formula & symmetry & system & functional & remark & result \\
\hline
kagome FeSn & P6/mmm & - & r²SCAN & - & unsigned on-site spin magnetic moment (Fe, w/ SOC) 2.59 μ_B; net spin magnetic moment including spin–orbit interaction 2.36 μB per formula unit \\
Ag2BiZnF8 & P2/m, no. 10 & - & r²SCAN shifted to the HSE06 gap & - & n (E ∥ b, λ = 589 nm) 1.26; n(589 nm) at 14° from the a axis 1.69; refractive index at 21° from [001] at a wavelength of 589 nm 1.90 \\
Na2LuMoO4(PO4) & Ibca, no. 73 & O_i center & r²SCAN with HSE06 band edges & - & 0–0 transition energy for hole capture starting from charge state -1 3.29 eV; relaxation energy E_rel (hole capture, initial charge -1) 2.56 eV \\
amorphous O0.6667Ti0.3333 & - & Re_Ti center & HSE & this method missed its lab check; a learned potential made the glass; only 2 of 6 sites gave a value & standard deviation over sites of the vertical charge transition level above the VBM, charge +1 to 0 0.14 eV; standard deviation over sites of the vertical charge transition level above the VBM, charge -1 to 0 0.31 eV \\
MnSnCl6 & P312, no. 149 & - & r²SCAN & not the ground state & GH 19.44 GPa; E_Hill 49.82 GPa; elastic stiffness coefficient c11 60.81 GPa; elastic stiffness coefficient c12 24.58 GPa; elastic stiffness coefficient c13 25.16 GPa; elastic stiffness coefficient c33 71.01 GPa \\
Sr2Rh4Sn3Bi & P-4m2, no. 115 & - & r²SCAN & - & 4d-projected local density of states at the Fermi level per eV per strontium atom 0.42; 4d-projected local density of states at the Fermi level per eV per rhodium atom 0.60; 5s-projected local density of states at the Fermi level per eV per tin atom 0.057; 5p-projected local density of states at the Fermi level per eV per tin atom 0.43; 6s-projected local density of states at the Fermi level per eV per bismuth atom 0.054; 6p-projected local density of states at the Fermi level per eV per bismuth atom 0.48 \\
LiBiO2 & P63/mmc, no. 194 & - & HSE & - & volumetric mass density 6.144 g/cm³; ⟨dNN⟩ 1.931 Å; unit-cell parameter a 3.616 Å; unit-cell edge length c 11.84 Å; mean Li-site bond distance (CN = 2) 1.774 Å \\
MnSn & P6/mmm, no. 191 & (10-11) surface, t_film = 7.4 Å & HSE & - & calculated E_gap 0.00 eV \\
Ga2Al2As2O9 & Pbam, no. 55 & v_As center & HSE & - & charge-state transition level (2-/3-) referenced to the VBM 1.64 eV; charge-state transition level (2-/3-) under the CBM 3.36 eV \\
PdPtGe & P63mc, no. 186 & +1.2% equibiaxial strain in (0001) & r²SCAN & - & atomic volume 16.1 Å3/atom \\
ZnIn5O8 & F-43m, no. 216 & - & r²SCAN & - & lowest principal plasma energy 3.04 eV; ratio of the second-largest to the largest principal plasma energy 1; solar-weighted absorptance of a planar surface 69 %; light transmittance τv of a layer of thickness 10 nm under daylight illumination 97 %; negative of the ratio of the real to the imaginary part of the permittivity at 633 nm 0.00; reflectivity at 633 nm 1 % \\
SrLaB12 & P4/mmm, no. 123 & - & r²SCAN & - & 4d-projected local density of states at the Fermi level per eV per strontium atom 0.10; 5d-projected local density of states at the Fermi level per eV per lanthanum atom 0.32; 4f-projected local density of states at the Fermi level per eV per lanthanum atom 0.097; 2p-projected local density of states at the Fermi level per eV per boron atom 0.043 \\